Computed values

Cu2YSb2O4Se2 in I4/mmm by r²SCAN+rVV10 => 4d orbital population per Y atom (occupied states) 1.1, normalized first moment of the occupied Y 4d projected density of states about EF -5.23 eV, 3d orbital population per Cu atom (occupied states) 9.7, normalized first moment of the occupied Cu 3d projected density of states about EF -2.57 eV, 5s orbital population per Sb atom (occupied states) 1.6, normalized first moment of the occupied Sb 5s projected density of states about EF -7.84 eV
NiDyGe2 in Immm by r2SCAN meta-GGA => 4p orbital population per Ge atom (occupied states) 2.9, normalized first moment of the occupied Ge 4p projected density of states about EF -3.44 eV
CrSbO5 in C2/c by r²SCAN+U => 2p orbital population per O atom (occupied states) 4.8, centroid of the occupied O 2p PDOS (E_VBM = 0) -3.71 eV
ZnNi2Ge2 in P-3m1 by r2SCAN meta-GGA => 3d orbital population per Ni atom (occupied states) 9.0, normalized first moment of the occupied Ni 3d projected density of states about EF -2.61 eV, 3d orbital population per Zn atom (occupied states) 10, normalized first moment of the occupied Zn 3d projected density of states about EF -7.96 eV, 4s orbital population per Ge atom (occupied states) 1.5, normalized first moment of the occupied Ge 4s projected density of states about EF -9.70 eV
PtFe3 in R-3m by r2SCAN meta-GGA => 3d orbital population per Fe atom (occupied states) 6.7, normalized first moment of the occupied Fe 3d projected density of states about EF -2.89 eV, 5d orbital population per Pt atom (occupied states) 9.0, normalized first moment of the occupied Pt 5d projected density of states about EF -4.33 eV
Zr2ScAs2 in P4/mbm by r2SCAN meta-GGA => 4p orbital population per As atom (occupied states) 3.8, normalized first moment of the occupied As 4p projected density of states about EF -3.87 eV
C10H8CaCuO11 in C2/c by r²SCAN+rVV10 => 2p orbital population per O atom (occupied states) 4.8, centroid of the occupied O 2p PDOS (E_VBM = 0) -3.86 eV
Sn2Pt3Sb in Cmcm by r2SCAN meta-GGA => 5d orbital population per Pt atom (occupied states) 9.0, normalized first moment of the occupied Pt 5d projected density of states about EF -3.94 eV, 5s orbital population per Sn atom (occupied states) 1.5, normalized first moment of the occupied Sn 5s projected density of states about EF -7.85 eV, 5p orbital population per Sn atom (occupied states) 2.5, normalized first moment of the occupied Sn 5p projected density of states about EF -3.96 eV
La2Ba2Ge4O13 in C2/c by r2SCAN meta-GGA => 5p orbital population per Ba atom (occupied states) 5.9, centroid of the occupied Ba 5p PDOS (E_VBM = 0) -10.01 eV, 5d orbital population per La atom (occupied states) 1.1, centroid of the occupied La 5d PDOS (E_VBM = 0) -2.13 eV, 4f orbital population per La atom (occupied states) 0.2, centroid of the occupied La 4f PDOS (E_VBM = 0) -1.18 eV
SnZrScC in P-3m1 by r2SCAN meta-GGA => 3d orbital population per Sc atom (occupied states) 1.8, normalized first moment of the occupied Sc 3d projected density of states about EF -2.35 eV, 4d orbital population per Zr atom (occupied states) 2.9, 5s orbital population per Sn atom (occupied states) 1.5, normalized first moment of the occupied Sn 5s projected density of states about EF -7.41 eV, 5p orbital population per Sn atom (occupied states) 2.8
Rb3TaPoSe3 in R3m by r²SCAN+rVV10 => 4p orbital population per Rb atom (occupied states) 6.0, centroid of the occupied Rb 4p PDOS (E_VBM = 0) -10.53 eV, 5d orbital population per Ta atom (occupied states) 3.7, 6p orbital population per Po atom (occupied states) 4.9, centroid of the occupied Po 6p PDOS (E_VBM = 0) -0.81 eV, 4p orbital population per Se atom (occupied states) 4.8
SnAu3Ba2 in Imm2 by r2SCAN meta-GGA => 5p orbital population per Ba atom (occupied states) 6.0, normalized first moment of the occupied Ba 5p projected density of states about EF -13.93 eV, 5d orbital population per Au atom (occupied states) 9.8, normalized first moment of the occupied Au 5d projected density of states about EF -4.44 eV, 5s orbital population per Sn atom (occupied states) 1.7, normalized first moment of the occupied Sn 5s projected density of states about EF -7.21 eV
CrFeO2Cl2 in Pmm2 by r²SCAN+U+rVV10 => 3p orbital population per Cl atom (occupied states) 5.4, centroid of the occupied Cl 3p PDOS (E_VBM = 0) -2.78 eV
Zn3CoSc in P-1 by r2SCAN meta-GGA => 3d orbital population per Sc atom (occupied states) 2.1, normalized first moment of the occupied Sc 3d projected density of states about EF -1.95 eV, 3d orbital population per Co atom (occupied states) 8.1, normalized first moment of the occupied Co 3d projected density of states about EF -1.61 eV, 3d orbital population per Zn atom (occupied states) 10, normalized first moment of the occupied Zn 3d projected density of states about EF -7.54 eV
C36H34O4 in P-1 by r²SCAN+rVV10 => 2p orbital population per C atom (occupied states) 2.8, centroid of the occupied C 2p PDOS (E_VBM = 0) -5.46 eV, 1s orbital population per H atom (occupied states) 0.7, centroid of the occupied H 1s PDOS (E_VBM = 0) -6.03 eV, 2p orbital population per O atom (occupied states) 4.3, centroid of the occupied O 2p PDOS (E_VBM = 0) -5.10 eV
HfYBa2O6 in Fm-3m by r2SCAN meta-GGA => 5p orbital population per Ba atom (occupied states) 5.9, normalized first moment of the occupied Ba 5p projected density of states about EF -10.84 eV, 4d orbital population per Y atom (occupied states) 1.3, normalized first moment of the occupied Y 4d projected density of states about EF -2.09 eV, 5d orbital population per Hf atom (occupied states) 1.8, normalized first moment of the occupied Hf 5d projected density of states about EF -2.46 eV
N2H8Ge7O15 in C2/c by r2SCAN meta-GGA => 2p orbital population per N atom (occupied states) 4.2, centroid of the occupied N 2p PDOS (E_VBM = 0) -6.93 eV, 1s orbital population per H atom (occupied states) 0.5, centroid of the occupied H 1s PDOS (E_VBM = 0) -6.98 eV, 4s orbital population per Ge atom (occupied states) 0.5, centroid of the occupied Ge 4s PDOS (E_VBM = 0) -7.55 eV
Al3RhCa2 in R-3m by r2SCAN meta-GGA => 4d orbital population per Rh atom (occupied states) 8.6, normalized first moment of the occupied Rh 4d projected density of states about EF -2.20 eV, 3p orbital population per Al atom (occupied states) 2.6, normalized first moment of the occupied Al 3p projected density of states about EF -2.64 eV
IrAlMnO6 in P-31c by r²SCAN+U => 3d orbital population per Mn atom (occupied states) 4.8, normalized first moment of the occupied Mn 3d projected density of states about EF -4.67 eV, 3p orbital population per Al atom (occupied states) 0.6, normalized first moment of the occupied Al 3p projected density of states about EF -5.55 eV, 5d orbital population per Ir atom (occupied states) 6.3, normalized first moment of the occupied Ir 5d projected density of states about EF -4.57 eV
GaZn2IrSc4 in R-3m by r2SCAN meta-GGA => 4s orbital population per Ga atom (occupied states) 1.3, normalized first moment of the occupied Ga 4s projected density of states about EF -6.62 eV, 4p orbital population per Ga atom (occupied states) 3.0, normalized first moment of the occupied Ga 4p projected density of states about EF -2.31 eV
NiCaAs2 in I4/mmm by r2SCAN meta-GGA => 3d orbital population per Ni atom (occupied states) 8.9, normalized first moment of the occupied Ni 3d projected density of states about EF -2.29 eV, 4s orbital population per As atom (occupied states) 1.8, normalized first moment of the occupied As 4s projected density of states about EF -11.10 eV, 4p orbital population per As atom (occupied states) 3.9, normalized first moment of the occupied As 4p projected density of states about EF -3.25 eV
SBN50 in P4/mmm by r2SCAN meta-GGA => 5p orbital population per Ba atom (occupied states) 5.9, centroid of the occupied Ba 5p PDOS (E_VBM = 0) -10.36 eV, 4d orbital population per Nb atom (occupied states) 2.5, centroid of the occupied Nb 4d PDOS (E_VBM = 0) -3.74 eV, 2p orbital population per O atom (occupied states) 4.9, centroid of the occupied O 2p PDOS (E_VBM = 0) -2.32 eV
ZrMnTe3 in P2_1/m by r²SCAN+rVV10 => 3d orbital population per Mn atom (occupied states) 5.4, centroid of the occupied Mn 3d PDOS (E_VBM = 0) -3.52 eV, 4d orbital population per Zr atom (occupied states) 2.9, centroid of the occupied Zr 4d PDOS (E_VBM = 0) -2.56 eV, 5s orbital population per Te atom (occupied states) 1.8, centroid of the occupied Te 5s PDOS (E_VBM = 0) -11.37 eV
ZnZr3C in Cmmm by r2SCAN meta-GGA => 4d orbital population per Zr atom (occupied states) 3.1, normalized first moment of the occupied Zr 4d projected density of states about EF -1.82 eV, 3d orbital population per Zn atom (occupied states) 9.9, normalized first moment of the occupied Zn 3d projected density of states about EF -6.99 eV, 2p orbital population per C atom (occupied states) 3.3, normalized first moment of the occupied C 2p projected density of states about EF -3.15 eV